DFT results

Compound & Symmetry & Case & Theory & Remark & Result & observed \\
\hline
Hf4AuC2Sb & P-6m2, no. 187 & - & r²SCAN & - & D(EF) with spin-orbit interaction 0.54 per eV per atom & - \\
C16H12N4O4Zn & C2/c, no. 15 & - & r²SCAN+rVV10 & - & B 18.6 GPa & - \\
KLuS2 (potassium lutetium sulfide) & P6_3/mmc, no. 194 & - & r²SCAN+rVV10 shifted to the HSE06 gap & - & direct absorption edge (α = 1 μm⁻¹) 4.17 eV; computed absorption onset relative to the band gap 0.87 eV; direct absorption edge (α = 10 μm⁻¹) 4.23 eV; direct-transition absorption coefficient α(589 nm) 0.00 per μm; maximum theoretical PV efficiency for a 0.5-micrometer-thick absorber (direct absorption only) 0.0 % & - \\
Pt3O4 & Pm-3n & - & r²SCAN & - & imaginary part of the dielectric constant due to interband transitions at 3 eV 6.3; imaginary part of the dielectric constant due to interband transitions at 5 eV 5.6 & - \\
Sr2CoCrO6 & Cm & - & r²SCAN+U & - & formation energy per atom -2.27 eV atom⁻¹ & - \\
AuAl2S3I & Cm, no. 8 & - & PBEsol & - & mean atomic volume 23.4 Å3/atom & - \\
SeS2 & P1, no. 1 & holes & HSE06 with spin–orbit coupling & - & S (300 K, doping 1e+18 cm⁻³) 617 μV/K; S (300 K, doping 1e+19 cm⁻³) 420 μV/K; S (300 K, doping 1e+20 cm⁻³) 229 μV/K; S (300 K, doping 1e+21 cm⁻³) 71 μV/K & - \\
TaAs (tantalum arsenide) & I4_1md, no. 109 & holes & HSE06 with spin–orbit coupling & - & S (600 K, doping 1e+18 cm⁻³) -10 μV/K; S (600 K, doping 1e+19 cm⁻³) -4 μV/K; S (600 K, doping 1e+20 cm⁻³) 41 μV/K; S (600 K, doping 1e+21 cm⁻³) 45 μV/K & - \\
LiZn(CO3)(OH) & Pmn2_1, no. 31 & vacancy on the Li sublattice (V_Li) & HSE06 & further charges may be stable & trap level Et − Ev (0/-1) 0.75 eV; trap depth Ec − Et (0/-1) 5.17 eV & - \\
ZrTiN (zirconium titanium nitride) & Pmmn, no. 59 & (100)-oriented surface, thickness t = 9.5 Å & r²SCAN+SOC & - & surface energy per unit area 2.50 J m⁻² & - \\
Ba6Pt2PI3 & C2/m, no. 12 & - & r²SCAN+rVV10 & - & Fermi-level density of states 0.66 per eV per atom & - \\
Ti2AgIn3 & P4/mmm & - & r²SCAN & - & shear modulus 45.5 GPa; elastic modulus 117 GPa; ν 0.28; density 7.87 g/cm³; B 88.1 GPa & - \\
SnCl3 (tin chloride) & C2/m, no. 12 & at a pressure of 6 GPa & PBEsol+D3 & doubtful: the cells may differ in a second way, such as a distortion that only some of them made, so their differences needn't come from the stated change & computed Eg^dir 1.350 eV & - \\
B4PAs2Sb & R3m, no. 160 & +1% biaxial strain parallel to (11-20) & r²SCAN & - & computed Eg^dir 1.763 eV & - \\
intermetallic Mn14FeCo & P4/mmm, no. 123 & - & r²SCAN & - & computed Eg 0.00 eV & - \\
Y3ScO6 (yttrium scandium oxide) & Ia-3, no. 206 & Zr-for-Sc substitution (Zr_Sc) & r²SCAN with HSE06 band edges & further charges may be stable & 0–0 transition energy for hole capture starting from charge state 0 4.51 eV; Franck–Condon relaxation energy on hole trapping by the 0 charge state 0.96 eV; mean phonon energy of the q → q + 1 hole-capture transition with q = 0 64 meV; S (Huang–Rhys, lower bound) for h⁺ capture at q = 0 15.0; classical nonradiative hole-trapping barrier (defect charge 0 before capture) 3.26 eV; free-to-bound emission peak (radiative hole capture, initial q = 0) 3.55 eV & - \\
intermetallic Pt2Cu4Al9 & P-3m1, no. 164 & in the unit cell of Ni2Cu4Al9 & PBEsol & - & density of electronic states g(E) within roughly 0.4 eV on either side of the Fermi level 0.236 states/eV per atom & - \\
NaLuS2 (sodium lutetium sulfide) & R-3m, no. 166 & holes & r²SCAN with spin–orbit coupling & - & S (900 K, doping 1e+18 cm⁻³) 728 μV/K; S (900 K, doping 1e+19 cm⁻³) 530 μV/K; S (900 K, doping 1e+20 cm⁻³) 336 μV/K; S (900 K, doping 1e+21 cm⁻³) 164 μV/K & - \\
α-BaCaAlF7 & - & holes & r²SCAN with spin–orbit coupling & The holes are so heavy that they may hop rather than move in bands, which the calculation assumes & S (300 K, doping 1e+18 cm⁻³) 749 μV/K; S (300 K, doping 1e+19 cm⁻³) 550 μV/K; S (300 K, doping 1e+20 cm⁻³) 351 μV/K; S (300 K, doping 1e+21 cm⁻³) 145 μV/K & - \\
LaOF & Pnma, no. 62 & - & r²SCAN & - & hull distance 16 meV per atom; E_coh 6.69 eV atom⁻¹; density 6.07 g/cm³ & LaOF (CaF2 type, Fm-3m): density = 6 g/cm³ (X-ray density from lattice constants, X-ray diffraction) \\
Li3NiIn2O6 (lithium nickel indium oxide) & C2/m, no. 12 & - & r²SCAN+U & - & O 2p orbital occupancy per atom 5.1; occupied O 2p band centre relative to the VBM -2.74 eV & - \\
intermetallic Ta5Re3 & P4/mmm, no. 123 & - & OFR2 & - & density of electronic states g(E) within roughly 0.2 eV on either side of the Fermi level 0.314 states/eV per atom & - \\
Ca3Al2Si4 (calcium aluminum silicide) & C2/m, no. 12 & - & r²SCAN & - & solar-weighted absorptance of an optically thick sample 52 %; T_vis of a 10 nm film 22 %; hyperbolic bandwidth 0.00 eV; mean ε2 over 800–2500 nm (interband only, no Drude term) 12 & - \\
intermetallic BaSrInSn & Amm2, no. 38 & - & r²SCAN & - & barium electric field gradient (Vzz) 3.79 ×10²¹ V/m²; EFG asymmetry parameter η at the Ba site 0.53; magnitude of e²qQ/h at the Ba site 21.6 MHz; highest pure quadrupole resonance frequency of barium 11.3 MHz; strontium electric field gradient (Vzz) 1.40 ×10²¹ V/m²; EFG asymmetry parameter η at the Sr site 0.78 & - \\